Simulation summary

Q: What does r²SCAN+rVV10 give for black P [Cmce] (at 600 K)?
A: The a-axis lattice thermal conductivity is 39 W/mK, the κ$_L$ along b is 2.8 W/mK and the κ$_L$ along c is 17 W/mK.

Q: What does r2SCAN give for the 121Sb Mössbauer spectrum of Ti2OsPdSb2 [I-42d]?
A: The Sb isomer shift relative to InSb is 2.66 mm/s, the eQV_zz(Sb) is 1.26 mm/s, the antimony electric field gradient (V$_{zz}$) is -2.87 ×10²¹ V/m² and the quadrupole asymmetry parameter for antimony is 0.96.

Q: What does PET-OMat-S (machine-learned potential) give for Ga$_2$Al$_4$Sb$_5$P [P3m1] (remark: without LO-TO splitting)?
A: The top zone-centre optical mode is 339 cm-1.

Q: What does HSE06 give for the (001) β-bismuth tantalate surface (O-terminated, with Bi, O, O, Ta and O beneath, from the bulk band edges)?
A: The E$_{vac}$ − E$_{CBM}$ is 2.61 eV.

Task: estimate the HSE06 result for the magnesium zinc cadmium selenide Mg$_2$ZnCdSe$_4$ [I$\bar{4}$].
Answer: calculated electronic band gap 2.73 eV

Q: What does PET-OMAD-S+D3(BJ) (machine-learned potential) give for ScSiSe3 [P-31m]?
A: The lowest Γ-point phonon frequency excluding acoustic modes (imaginary reported as negative) is 72.81 cm-1.

Task: estimate the r²SCAN shifted to the HSE06 gap result for BiRhTeO$_6$ [P$\bar{3}$1c].
Answer: refractive index at 589 nm (E ⊥ c) 2.47 and index of refraction for c-polarized light (589 nm) 2.34

Q: What does r²SCAN+D4 give for Sb$_2$Po$_2$Se [P$\bar{3}$m1]?
A: The G is 15 GPa and the Young's modulus is 39 GPa.

Q: What does r²SCAN+U give for Pr2NiO4 [P42/ncm]?
A: The enthalpy of formation is -2.94 eV/atom.

Q: What does r²SCAN+U give for AlCrW2O8 [P2/c]?
A: The band gap pressure coefficient is -0.9 meV/GPa, the calculated change in band gap per unit volumetric strain is 0.20 eV, the calculated hydrostatic deformation potential of the lowest direct gap (dE/d ln V) is 0.20 eV, the volume dependence of the magnetic moment, ∂ln m/∂ln V is 0.40 and the K is 230 GPa.

Task: estimate the r2SCAN result for Zr$_3$Fe$_5$Co$_3$Al intermetallic [R3m].
Answer: zirconium 4d density of states at the Fermi energy per eV per zirconium atom 0.55, iron 3d density of states at the Fermi energy per eV per iron atom 0.56, cobalt 3d density of states at the Fermi energy per eV per cobalt atom 0.75 and aluminum 3p density of states at the Fermi energy per eV per aluminum atom 0.39

Task: estimate the r2SCAN result for HoSeF [Pnma].
Answer: ν of the strongest IR band 305 cm-1, infrared intensity I$_{IR}$ of the strongest IR-active phonon 235 km/mol, sum of IR intensities 967 km/mol and highest polar LO phonon frequency 396 cm-1

Q: What does r2SCAN give for LaRh2B2 [Fddd]?
A: The average Bader charge of La is 1.63 e, the average Bader charge of Rh is -0.63 e and the average Bader charge of B is -0.19 e.

Task: estimate the r²SCAN+D4 result for Zn$_3$Bi$_2$S$_2$Cl$_8$ [C2/m].
Answer: directional harmonic mean hole mass ⟨1/m$_h$*⟩⁻¹ 1.557 m_0

Q: What does r²SCAN+SOC give for holes in anti-Ruddlesden-Popper Sr4Sb2O [I4/mmm]?
A: The Seebeck coefficient at 600 K and a carrier concentration of 1e+18 cm⁻³ is 557 uV/K, the Seebeck coefficient at 600 K and a carrier concentration of 1e+19 cm⁻³ is 361 uV/K, the Seebeck coefficient at 600 K and a carrier concentration of 1e+20 cm⁻³ is 178 uV/K and the Seebeck coefficient at 600 K and a carrier concentration of 1e+21 cm⁻³ is 47 uV/K.

Task: estimate the r²SCAN+rVV10 result for C$_8$H$_6$O$_4$ [P$\bar{1}$].
Answer: H–O nearest-neighbor distance 1.02 angstrom, C–H nearest-neighbor distance 1.08 angstrom, C–O nearest-neighbor distance 1.24 angstrom and minimum C–C interatomic distance 1.37 angstrom